DFT (PBEsol) gives C$_4$H$_{14}$Cl$_2$CoN$_2$O$_6$ [P2$_1$/c, #14] a unit cell volume of 576.0 Å³ and a number of atoms in the cell of 58.
DFT (r2SCAN) predicts that Ti$_2$NiGe$_2$ [Pm, #6] has a cell volume V of 1233 Å³ and a number of atoms in the cell of 80.
PET-OMat-S (machine-learned potential) gives Sr3PCl3 [Pm-3m] a conventional cell volume of 221.9 Å³ and a number of atoms in the cell of 7.
LAK predicts that TaF$_3$Cl [Pm-3m, #221] has a unit-cell volume (Z = 1) of 67.73 Å³ and a volume per atom of 13.55 Å³.
vdW-DF predicts that Pb$_4$SSe$_3$ [P4/mmm, #123] has a unit-cell volume (8 atoms) of 253.5 Å³.
DFT (r2SCAN) gives NbVAl [Imma, #74] a volume of the unit cell (Z = 4) of 186.8 Å³ and a volume per atom of 15.56 Å³.
DFT (r2SCAN) gives MgPb2Sn2S5 [R3m] a cell volume V (hexagonal axes, 30 atoms) of 720.9 Å³.
hybrid DFT (HSE06) gives MgCd$_5$Sn$_6$As$_{12}$ [C2, #5] a conventional cell volume (48 atoms) of 1356 Å³.
N12 predicts that Cd4SSe2Te [I-42m] has a cell volume of 462.3 Å³ and a number of formula units Z of 2.
TPSS predicts that TaB (tantalum monoboride) [Fm-3m, #225] has a unit-cell volume of 96.25 Å³ and a number of atoms in the cell of 8.
PET-MAD-S 1.6 (machine-learned potential) predicts that zincblende zinc(II) sulfide [F-43m, #216] has a volume of the unit cell of 156.6 Å³, a number of formula units Z of 4 and a volume per atom of 19.58 Å³.
GAM gives stannite CZGSe a conventional cell volume (16 atoms) of 384.1 Å³.
PET-OMAD-S (machine-learned potential) gives Ti$_2$WSi$_2$Ge$_4$ [C2, #5] a cell volume V of 264.0 Å³ and a number of formula units Z of 2.
DFT (r2SCAN) gives AlTi$_7$N$_8$ [Fm-3m, #225] a volume of the conventional unit cell (Z = 4) of 598.4 Å³.
hybrid DFT (HSE06) gives Ba$_2$VWO$_6$ [Fm-3m, #225] a cell volume (40 atoms) of 531.6 Å³.
revTPSS predicts that HoRh [Pm-3m] has a volume of the unit cell (Z = 1) of 38.08 Å³.